DFT results

PBEsol gives tetragonal Ga4AlP5 [I-4m2] (at 6 GPa) (remark: doubtful) a refractive index n (λ = 193 nm) of 1.216.